Task: estimate the r2SCAN meta-GGA result for Mg2Sb (I4/mmm).
Answer: daylight transmittance of a 10 nm film 25 %, spectral width of the indefinite-permittivity range 0.06 eV and mean interband ε″ (800–2500 nm) 6.4

Task: estimate the r2SCAN meta-GGA result for Ba3AlSb2O9 (P-3m1).
Answer: daylight transmittance of a 10 nm film 84 %, spectral width of the indefinite-permittivity range 0.85 eV and mean interband ε″ (800–2500 nm) 0.03

Task: estimate the r2SCAN meta-GGA result for LiMgPd2Al2 (P-3m1).
Answer: daylight transmittance of a 10 nm film 53 %, spectral width of the indefinite-permittivity range 0.00 eV and mean interband ε″ (800–2500 nm) 30

Q: What does r2SCAN meta-GGA give for Sc2HfNbN4 (P2/m)?
A: The daylight transmittance of a 10 nm film is 64 %, the spectral width of the indefinite-permittivity range is 0.10 eV and the mean interband ε″ (800–2500 nm) is 15.

Q: What does r2SCAN meta-GGA give for BaSr2CaAu (P4/mmm)?
A: The daylight transmittance of a 10 nm film is 47 %, the spectral width of the indefinite-permittivity range is 0.00 eV and the mean interband ε″ (800–2500 nm) is 27.

Task: estimate the r2SCAN meta-GGA result for Hf2Zr3NbN6 (C2/m).
Answer: daylight transmittance of a 10 nm film 44 %, spectral width of the indefinite-permittivity range 0.00 eV and mean interband ε″ (800–2500 nm) 56

Q: What does r2SCAN meta-GGA give for YSc5Se6 (C2/m)?
A: The daylight transmittance of a 10 nm film is 78 %, the spectral width of the indefinite-permittivity range is 0.00 eV and the mean interband ε″ (800–2500 nm) is 4.7.

Task: estimate the r2SCAN+rVV10 result for CaYTe2 (R-3m).
Answer: daylight transmittance of a 10 nm film 81 %, spectral width of the indefinite-permittivity range 0.06 eV and mean interband ε″ (800–2500 nm) 2.7